First-principles data

r²SCAN+U gives TlPb₂CeBr₈ in P2/m an E above hull of 47 meV/atom and a mass density of 5.02 g/cm³.

DFT (r2SCAN) predicts that ordered Rb₀.₂₅K₀.₇₅F in Cmmm has an E above hull of 7 meV/atom, a cohesive energy per atom of 3.76 eV atom⁻¹ and a mass density of 2.94 g/cm³.

DFT (r2SCAN) gives AcGeRuO₆ in P3̄1c an E above hull of 0.0 meV/atom, a cohesive energy per atom of 5.58 eV atom⁻¹, a mass density of 6.77 g/cm³ and a ΔE_f with SOC of -2.159 eV atom⁻¹.

DFT (r2SCAN) gives BaCu₄TiO(PO₄)₄ in P42₁2 an E above hull of 0.0 meV/atom, a cohesive energy per atom of 5.31 eV atom⁻¹ and a mass density of 4.21 g/cm³.

DFT (r2SCAN) predicts that Li₃Hg₂SbO₆ in C2/m has an E above hull of 109 meV/atom, a cohesive energy per atom of 3.48 eV atom⁻¹, a mass density of 7.54 g/cm³ and a ΔE_f with SOC of -1.365 eV atom⁻¹.

DFT (r2SCAN) predicts that Sr₅O₄ in I4/m has an E above hull of 94 meV/atom, a cohesive energy per atom of 4.81 eV atom⁻¹ and a mass density of 4.60 g/cm³.

r²SCAN+U gives Zn₂CrWO₆ in P2₁/c an E above hull of 102 meV/atom and a mass density of 7.57 g/cm³.

r²SCAN+rVV10 gives C₁₇H₁₂Br₂N₄O₂S in P1̄ an E above hull of 321 meV/atom, a cohesive energy per atom of 5.05 eV atom⁻¹ and a mass density of 1.93 g/cm³.

r²SCAN+rVV10 predicts that K3Y2BiS6 in C2/m has an E above hull of 0.0 meV/atom, a cohesive energy per atom of 4.50 eV atom⁻¹, a mass density of 3.72 g/cm³ and a ΔE_f with SOC of -1.760 eV atom⁻¹.

r²SCAN+U gives Na₂Co(PO₄)F in Pbcn an E above hull of 0.0 meV/atom and a mass density of 3.47 g/cm³.

r²SCAN+rVV10 gives KPb2Br5 in I4/mcm an E above hull of 0.0 meV/atom, a cohesive energy per atom of 3.12 eV atom⁻¹, a mass density of 5.75 g/cm³ and a ΔE_f with SOC of -1.234 eV atom⁻¹. Experimentally, KPb2Br5 (monoclinic, P21/c) has a density of 5.619 g/cm³.

r²SCAN+rVV10 predicts that RbKCuBr₄ in P2₁/m has an E above hull of 28 meV/atom, a cohesive energy per atom of 2.99 eV atom⁻¹ and a mass density of 3.80 g/cm³.